With PET-OMAD-S (machine-learned potential), we obtain for Mo3AsP2 (#155) a mean linear expansion coefficient α at 300 K of 6.660 ppm/°C, a heat-capacity-weighted average of the mode Grüneisen parameters at 300 K of 1.613, an isobaric heat capacity Cp at T = 300 K of 132.00 J/(mol K) and a S at 298.15 K of 139.86 J/(mol K).
Calculations on TiN (#216) with PET-OMAD-S (machine-learned potential) yield a mean linear expansion coefficient α at 300 K of 2.721 ppm/°C, a heat-capacity-weighted average of the mode Grüneisen parameters at 300 K of 0.641, an isobaric heat capacity Cp at T = 300 K of 36.82 J/(mol K) and a S at 298.15 K of 32.42 J/(mol K). Experimentally, TiN (Fm-3m) has a heat capacity of 39 J/(mol K) (298 K). Experimentally, TiN (cubic, Fm-3m) has a linear thermal expansion coefficient of 9.35 10⁻⁶/K. Experimentally, TiN (osbornite, Fm-3m) has a standard entropy of 30.24 J/(mol K) (298 K).